{"formula": "InAsO3", "sg": "R3m", "xc": "r2SCAN", "remark": "signs depend on the cell's orientation", "piezoelectric strain coefficient (d15) [pC/N]": -25.2, "piezoelectric strain coefficient (d22) [pC/N]": 9.6, "piezoelectric strain coefficient (d31) [pC/N]": -1.7, "piezoelectric strain coefficient (d33) [pC/N]": 0.6}
{"formula": "CuInGeSe4", "sg": "I-4", "xc": "r2SCAN+rVV10", "isochoric specific heat at 298 K [J/(g K)]": 0.292}
{"formula": "Mo2SnS6", "sg": "P3m1", "case": "neutral S vacancy (site 4 of 6), 36-atom cell", "xc": "r2SCAN+rVV10", "remark": "doubtful", "net spin moment of the cell [μB]": 0.125, "largest spin moment on one atom [μB]": 0.043}
{"formula": "Rb2HgAcF8", "sg": "P-1", "xc": "r2SCAN", "net moment [μB/atom]": 0.08}
{"formula": "Sc5Co4Ag", "sg": "P4/mmm", "xc": "r2SCAN", "shear modulus [GPa]": 56.6, "Young's modulus [GPa]": 142, "Poisson ratio": 0.25, "density [g/cm³]": 5.74, "hydrostatic bulk modulus [GPa]": 94.7, "universal anisotropy index": 0.03}
{"formula": "Y6WO12", "sg": "R-3", "case": "(11-20) biaxial strain, ε = +3%", "xc": "PBEsol", "lowest optical phonon at the zone centre (negative if imaginary) [cm⁻¹]": 97.18, "mean electronic relative permittivity": 4.570, "long-wavelength refractive index (mean over directions)": 2.138}
{"formula": "lithium auride (LiAu)", "sg": "P4/mmm", "xc": "PBEsol", "volume [Å³/atom]": 14.4}
{"formula": "CBTS (BaCu2SnS4)", "sg": "P3_121", "xc": "r2SCAN", "lattice thermal conductivity in its best direction at 300 K by the Boltzmann equation in r2SCAN [W/(m K)]": 1.90}